| Crystal | Space group | Theory | Result |
|---|---|---|---|
| InScAl2N4 | P3m1, #156 | MACE-MPA-0 (machine-learned potential) | unit cell volume 102.6 Å³; number of formula units Z 1 |
| Sc2OsAg | Fm-3m, #225 | r2SCAN | cell volume 284.3 Å³; number of formula units Z 4 |
| La2RuAu | Amm2, #38 | r2SCAN | cell volume (Z = 2) 205.6 Å³; volume per atom 25.70 Å³ |
| otavite (CdCO3) | R-3c, #167 | PBE+D3 | unit-cell volume (hexagonal axes, 30 atoms) 357.5 Å³; volume per atom 11.92 Å³ |
| rutile SnO2 | P42/mnm | r2SCAN | volume of the unit cell 72.87 Å³; number of atoms in the cell 6 |
| ScPt2Co | P4/mmm, #123 | SevenNet-l3i5 (machine-learned potential) | unit-cell volume 60.91 Å³; number of atoms in the cell 4 |
| ordered RaMg2Se2.5S0.5 | C2, #5 | r2SCAN | volume of the conventional unit cell 641.3 Å³; number of atoms in the cell 24 |
| TiBiO3 | Pm-3m | r2SCAN | unit cell volume (Z = 1) 61.08 Å³ |
| BaRu2Ge2 | Fddd | PET-OMAD-S (machine-learned potential) | unit-cell volume (Z = 8) 838.3 Å³ |
| Ca8Mg3Zn3 | Amm2, #38 | r2SCAN | volume of the unit cell 846.0 Å³; number of formula units Z 2 |
| Sr2YAlO5 | P21/c, #14 | r2SCAN | volume of the unit cell 505.8 Å³; number of atoms in the cell 36 |
| Mg5TiIr6 | Immm | r2SCAN | volume of the unit cell (24 atoms) 352.6 Å³ |
| TiWCu | P4/nmm, #129 | EAM (force field) | unit-cell volume (6 atoms) 92.13 Å³ |
| CsK2TeH | P4/mmm, #123 | revTPSS | cell volume (5 atoms) 176.4 Å³; volume per atom 35.28 Å³ |
| Cs2AgSbI6 | P4/mmm, #123 | LAK | conventional cell volume 462.6 Å³; number of atoms in the cell 10 |
| Bi2O2(TeO3) | Aem2, #39 | r²SCAN+rVV10 | unit-cell volume 1043 Å³; number of atoms in the cell 64 |
| Pt3Cd | Cmmm, #65 | HSE06 | unit cell volume (Z = 2) 127.3 Å³ |
| SrCu3Si | P4/nmm, #129 | r2SCAN | unit cell volume (Z = 2) 175.4 Å³; volume per atom 17.54 Å³ |
| RuIrGe2 | Pmc21, #26 | PBEsol | volume of the unit cell 117.5 Å³; number of formula units Z 2 |
| rock salt CsCl | - | r2SCAN | volume of the conventional unit cell (8 atoms) 343.7 Å³ |
| 1T-SnSe2 | P-3m1, #164 | r²SCAN+rVV10 | cell volume 79.18 Å³; number of atoms in the cell 3 |
| Fe3Co3Ga2 | Pmmm | OFR2 | cell volume 91.52 Å³; number of formula units Z 1 |
| BaAg2ZrS4 | I222, #23 | r2SCAN | unit cell volume (16 atoms) 405.8 Å³ |
| KInS2 | C2/c, #15 | PBEsol | volume of the conventional unit cell (64 atoms) 1778 Å³; volume per atom 27.78 Å³ |